PBE gives nickel zinc aluminum silicide (Ni8Zn2Al3Si3) [R3, No. 146] a cell volume V (hexagonal axes, 48 atoms) of 574.6 Å³ and a volume per atom of 11.97 Å³.
PBEsol gives B11 TiAg a cell volume V (Z = 2) of 66.39 Å³.
r2SCAN predicts that Hf3GeC2 [P63/mmc] has a cell volume V of 176.8 Å³ and a number of atoms in the cell of 12.
MACE-MPA-0 (machine-learned potential) gives Cd2ScAl3O8 [R-3m] a cell volume V (hexagonal axes, 42 atoms) of 478.0 Å³ and a volume per atom of 11.38 Å³.
r2SCAN predicts that intermetallic Ca3Cu2Al7 [R-3m, No. 166] has a cell volume V (hexagonal axes, 36 atoms) of 685.8 Å³.
r2SCAN predicts that yttrium cadmium sulfide (Y4CdS2) [Cmcm, No. 63] has a cell volume V (Z = 4) of 701.4 Å³.
r2SCAN gives rubidium potassium rhodium chloride (Rb2KRhCl6) [P-3m1, No. 164] a cell volume V (10 atoms) of 330.0 Å³.
MACE-MPA-0 (machine-learned potential) gives AgGaO2 [P3m1] a cell volume V of 55.41 Å³ and a number of formula units Z of 1.
r2SCAN gives strontium palladium oxide (SrPd4O8) [R-3m, No. 166] a cell volume V (hexagonal axes) of 588.2 Å³ and a number of atoms in the cell of 39.
SevenNet-l3i5 (machine-learned potential) gives MgSnSe2 [P3m1] a cell volume V of 117.1 Å³, a number of atoms in the cell of 4 and a volume per atom of 29.28 Å³.
r2SCAN predicts that Al7P5As2 [I-4m2, No. 119] has a cell volume V of 591.7 Å³ and a number of formula units Z of 2.
r2SCAN gives intermetallic Sc14HfIn [P4/mmm, No. 123] a cell volume V of 391.5 Å³ and a number of atoms in the cell of 16.